Simulation summary

* modified spinel Mg2SiO4: GGA-PBEsol lowest optical phonon frequency at Γ (imaginary shown as negative) 181.8 cm⁻¹
* AuPt2Sn [P4/mmm]: GGA-PBEsol lowest optical phonon frequency at Γ (imaginary shown as negative) 56.39 cm⁻¹
* NaO2Cl [Cmcm, #63]: SevenNet-0 (machine-learned potential) (remark: doubtful: it relaxed to a cell whose proportions differ from the given one's by over 8%) lowest optical phonon frequency at Γ (imaginary shown as negative) -56.24 cm⁻¹
* Mg2Y2HgAu3 [I4mm, #107]: HSE06 lowest optical phonon frequency at Γ (imaginary shown as negative) 46.35 cm⁻¹
* BaSrSbCl [R3m, #160]: PET-MAD-S 1.6 (machine-learned potential) lowest optical phonon frequency at Γ (imaginary shown as negative) 68.40 cm⁻¹
* D019 Ti3Sn [P63/mmc]: CHGNet 0.3.0 (machine-learned potential) lowest optical phonon frequency at Γ (imaginary shown as negative) 65.39 cm⁻¹
* TiMo2TaSi4 [Pmm2, #25], uniaxially strained by +3% along [010]: GGA-PBEsol lowest optical phonon frequency at Γ (imaginary shown as negative) 107.4 cm⁻¹
* In2S [Cmcm, #63]: r²SCAN lowest optical phonon frequency at Γ (imaginary shown as negative) -36.84 cm⁻¹